Computed values

1. RbMnPaS$_{3}$ (No. 63): r2SCAN+rVV10 main component V$_{zz}$ of the EFG tensor at Rb 2.31 ×10²¹ V/m², η of the EFG at Rb 0.28, absolute value of eQV_zz/h at the rubidium nucleus 7.44 MHz, Rb NQR frequency ν$_{NQR}$ (highest line) 3.77 MHz, main component V$_{zz}$ of the EFG tensor at Mn -5.76 ×10²¹ V/m², η of the EFG at Mn 0.81
2. Sr$_{3}$Ga$_{2}$Si$_{4}$ (No. 12): r²SCAN main component V$_{zz}$ of the EFG tensor at Ga 6.27 ×10²¹ V/m², η of the EFG at Ga 0.99, absolute value of eQV_zz/h at the gallium nucleus 25.9 MHz, Ga NQR frequency ν$_{NQR}$ (highest line) 14.9 MHz
3. LaBi$_{2}$Cu$_{2}$O$_{4}$Te$_{2}$ (No. 139): r2SCAN+rVV10 main component V$_{zz}$ of the EFG tensor at La -11.5 ×10²¹ V/m², η of the EFG at La 0.00, absolute value of eQV_zz/h at the lanthanum nucleus 57.2 MHz, La NQR frequency ν$_{NQR}$ (highest line) 12.3 MHz, main component V$_{zz}$ of the EFG tensor at Bi -21.5 ×10²¹ V/m², η of the EFG at Bi 0.00
4. Ba$_{2}$GeSb$_{2}$ (No. 14): r2SCAN+rVV10 main component V$_{zz}$ of the EFG tensor at Ge 8.28 ×10²¹ V/m², η of the EFG at Ge 0.64, absolute value of eQV_zz/h at the germanium nucleus 39.3 MHz, Ge NQR frequency ν$_{NQR}$ (highest line) 6.32 MHz
5. Sr$_{6}$IrPd (No. 12): r2SCAN+rVV10 main component V$_{zz}$ of the EFG tensor at Pd -1.69 ×10²¹ V/m², η of the EFG at Pd 0.46, absolute value of eQV_zz/h at the palladium nucleus 27.0 MHz, Pd NQR frequency ν$_{NQR}$ (highest line) 7.81 MHz
6. Li$_{4}$TlMn$_{3}$Cl$_{12}$ (No. 1): r2SCAN+U+rVV10 main component V$_{zz}$ of the EFG tensor at Tl -10.7 ×10²¹ V/m², η of the EFG at Tl 0.10
7. Ta$_{3}$V$_{8}$Al (No. 156): r²SCAN main component V$_{zz}$ of the EFG tensor at Al 0.04 ×10²¹ V/m²
8. CsTl2AlF6 (R-3m): r²SCAN main component V$_{zz}$ of the EFG tensor at Al 0.29 ×10²¹ V/m², η of the EFG at Al 0.00, absolute value of eQV_zz/h at the aluminum nucleus 1.03 MHz, Al NQR frequency ν$_{NQR}$ (highest line) 0.309 MHz, main component V$_{zz}$ of the EFG tensor at F 5.02 ×10²¹ V/m², η of the EFG at F 0.06
9. HoRhSi (No. 62): r²SCAN main component V$_{zz}$ of the EFG tensor at Rh 4.97 ×10²¹ V/m², η of the EFG at Rh 0.43, main component V$_{zz}$ of the EFG tensor at Si 1.66 ×10²¹ V/m², η of the EFG at Si 0.03
10. Mg$_{3}$TaIr$_{4}$ (No. 123): r²SCAN main component V$_{zz}$ of the EFG tensor at Ta -3.91 ×10²¹ V/m², η of the EFG at Ta 0.00, absolute value of eQV_zz/h at the tantalum nucleus 300 MHz, Ta NQR frequency ν$_{NQR}$ (highest line) 64.3 MHz
11. GeSbS (No. 12): r2SCAN+rVV10 main component V$_{zz}$ of the EFG tensor at Ge 5.50 ×10²¹ V/m², η of the EFG at Ge 0.43, absolute value of eQV_zz/h at the germanium nucleus 26.1 MHz, Ge NQR frequency ν$_{NQR}$ (highest line) 4.28 MHz, main component V$_{zz}$ of the EFG tensor at Sb -19.1 ×10²¹ V/m², η of the EFG at Sb 0.36
12. C2H6AlCl3Se (Pbcm): r2SCAN+rVV10 main component V$_{zz}$ of the EFG tensor at Al 1.60 ×10²¹ V/m², η of the EFG at Al 0.40, absolute value of eQV_zz/h at the aluminum nucleus 5.68 MHz, Al NQR frequency ν$_{NQR}$ (highest line) 1.66 MHz, main component V$_{zz}$ of the EFG tensor at C 3.61 ×10²¹ V/m², η of the EFG at C 0.06
13. Na3ThI7 (Cm): r2SCAN+rVV10 main component V$_{zz}$ of the EFG tensor at Th 4.55 ×10²¹ V/m², η of the EFG at Th 0.11, absolute value of eQV_zz/h at the thorium nucleus 342 MHz, Th NQR frequency ν$_{NQR}$ (highest line) 102 MHz
14. Sc$_{4}$C$_{2}$ON (No. 119): r²SCAN main component V$_{zz}$ of the EFG tensor at O -0.06 ×10²¹ V/m², η of the EFG at O 0.00, absolute value of eQV_zz/h at the oxygen nucleus 0.039 MHz, O NQR frequency ν$_{NQR}$ (highest line) 0.012 MHz, main component V$_{zz}$ of the EFG tensor at N -0.17 ×10²¹ V/m², η of the EFG at N 0.00
15. LiTl$_{2}$Br$_{3}$ (No. 62): r2SCAN+rVV10 main component V$_{zz}$ of the EFG tensor at Li 0.025 ×10²¹ V/m², η of the EFG at Li 0.64, absolute value of eQV_zz/h at the lithium nucleus 0.024 MHz, Li NQR frequency ν$_{NQR}$ (highest line) 0.013 MHz
16. hexagonal nickel(II) telluride: r²SCAN main component V$_{zz}$ of the EFG tensor at Ni -1.69 ×10²¹ V/m², η of the EFG at Ni 0.00, absolute value of eQV_zz/h at the nickel nucleus 6.64 MHz, Ni NQR frequency ν$_{NQR}$ (highest line) 3.32 MHz, main component V$_{zz}$ of the EFG tensor at Te 1.44 ×10²¹ V/m², η of the EFG at Te 0.00
17. Sr$_{6}$As$_{2}$NS (No. 14): r2SCAN+rVV10 main component V$_{zz}$ of the EFG tensor at As -4.08 ×10²¹ V/m², η of the EFG at As 0.43, absolute value of eQV_zz/h at the arsenic nucleus 30.7 MHz, As NQR frequency ν$_{NQR}$ (highest line) 15.8 MHz, main component V$_{zz}$ of the EFG tensor at N -1.40 ×10²¹ V/m², η of the EFG at N 0.78
18. Sc4TaN5 (Immm): r²SCAN main component V$_{zz}$ of the EFG tensor at Ta 10.4 ×10²¹ V/m², η of the EFG at Ta 0.48, absolute value of eQV_zz/h at the tantalum nucleus 794 MHz, Ta NQR frequency ν$_{NQR}$ (highest line) 166 MHz
19. Am$_{2}$GeMoO$_{8}$ (No. 82): r²SCAN main component V$_{zz}$ of the EFG tensor at Ge 2.32 ×10²¹ V/m², η of the EFG at Ge 0.00, absolute value of eQV_zz/h at the germanium nucleus 11.0 MHz, Ge NQR frequency ν$_{NQR}$ (highest line) 1.83 MHz, main component V$_{zz}$ of the EFG tensor at Mo 9.86 ×10²¹ V/m², η of the EFG at Mo 0.00
20. Y4Pd (I-42d): r²SCAN main component V$_{zz}$ of the EFG tensor at Pd -21.4 ×10²¹ V/m², η of the EFG at Pd 0.00, absolute value of eQV_zz/h at the palladium nucleus 341 MHz, Pd NQR frequency ν$_{NQR}$ (highest line) 102 MHz
21. RbNCl (P21/c): r2SCAN+rVV10 main component V$_{zz}$ of the EFG tensor at Rb 3.55 ×10²¹ V/m², η of the EFG at Rb 0.04, absolute value of eQV_zz/h at the rubidium nucleus 11.5 MHz, Rb NQR frequency ν$_{NQR}$ (highest line) 5.74 MHz, main component V$_{zz}$ of the EFG tensor at N -11.3 ×10²¹ V/m², η of the EFG at N 0.03
22. K$_{5}$CoPoO$_{2}$ (No. 123): r2SCAN+rVV10 main component V$_{zz}$ of the EFG tensor at Co 4.19 ×10²¹ V/m², η of the EFG at Co 0.00, absolute value of eQV_zz/h at the cobalt nucleus 42.6 MHz, Co NQR frequency ν$_{NQR}$ (highest line) 9.13 MHz, main component V$_{zz}$ of the EFG tensor at Po 4.86 ×10²¹ V/m², η of the EFG at Po 0.00
23. NaBr3 (Pnma): r2SCAN+rVV10 main component V$_{zz}$ of the EFG tensor at Na 0.84 ×10²¹ V/m², η of the EFG at Na 0.36, absolute value of eQV_zz/h at the sodium nucleus 2.11 MHz, Na NQR frequency ν$_{NQR}$ (highest line) 1.08 MHz
24. Na$_{2}$Be$_{2}$Si$_{3}$O$_{9}$ (No. 62): r²SCAN main component V$_{zz}$ of the EFG tensor at Na 0.72 ×10²¹ V/m², η of the EFG at Na 0.36, absolute value of eQV_zz/h at the sodium nucleus 1.80 MHz, Na NQR frequency ν$_{NQR}$ (highest line) 0.920 MHz, main component V$_{zz}$ of the EFG tensor at Be 0.33 ×10²¹ V/m², η of the EFG at Be 0.77
25. BaLaAuTe$_{2}$S (No. 63): r2SCAN+rVV10 main component V$_{zz}$ of the EFG tensor at Ba -0.76 ×10²¹ V/m², absolute value of eQV_zz/h at the barium nucleus 4.33 MHz, Ba NQR frequency ν$_{NQR}$ (highest line) 2.17 MHz, main component V$_{zz}$ of the EFG tensor at La -4.27 ×10²¹ V/m², η of the EFG at La 0.20
26. V$_{6}$CrRh (No. 65): r²SCAN main component V$_{zz}$ of the EFG tensor at Cr 3.80 ×10²¹ V/m², η of the EFG at Cr 0.22, absolute value of eQV_zz/h at the chromium nucleus 13.8 MHz, Cr NQR frequency ν$_{NQR}$ (highest line) 6.96 MHz, main component V$_{zz}$ of the EFG tensor at Rh -2.96 ×10²¹ V/m², η of the EFG at Rh 0.88
27. GeP2Se6 (R3): r2SCAN+rVV10 main component V$_{zz}$ of the EFG tensor at Ge -0.27 ×10²¹ V/m², η of the EFG at Ge 0.00, absolute value of eQV_zz/h at the germanium nucleus 1.26 MHz, Ge NQR frequency ν$_{NQR}$ (highest line) 0.210 MHz
28. RbTl2UBr8 (P2/m): r2SCAN+rVV10 main component V$_{zz}$ of the EFG tensor at Rb -3.39 ×10²¹ V/m², η of the EFG at Rb 0.24, absolute value of eQV_zz/h at the rubidium nucleus 10.9 MHz, Rb NQR frequency ν$_{NQR}$ (highest line) 5.52 MHz, main component V$_{zz}$ of the EFG tensor at Tl 17.8 ×10²¹ V/m², η of the EFG at Tl 0.57
29. La$_{6}$NiIr$_{3}$ (No. 11): r²SCAN main component V$_{zz}$ of the EFG tensor at Ni -3.75 ×10²¹ V/m², η of the EFG at Ni 0.28, absolute value of eQV_zz/h at the nickel nucleus 14.7 MHz, Ni NQR frequency ν$_{NQR}$ (highest line) 7.44 MHz
30. CaRhAg (No. 74): r²SCAN main component V$_{zz}$ of the EFG tensor at Ag -13.7 ×10²¹ V/m², η of the EFG at Ag 0.14
31. Ba$_{2}$CuPO (No. 11): r²SCAN main component V$_{zz}$ of the EFG tensor at Cu 14.0 ×10²¹ V/m², η of the EFG at Cu 0.26, absolute value of eQV_zz/h at the copper nucleus 74.5 MHz, Cu NQR frequency ν$_{NQR}$ (highest line) 37.7 MHz, main component V$_{zz}$ of the EFG tensor at P -1.99 ×10²¹ V/m², η of the EFG at P 0.61
32. Ta2CoAu (P4mm): r²SCAN main component V$_{zz}$ of the EFG tensor at Co -10.4 ×10²¹ V/m², η of the EFG at Co 0.00, absolute value of eQV_zz/h at the cobalt nucleus 106 MHz, Co NQR frequency ν$_{NQR}$ (highest line) 22.6 MHz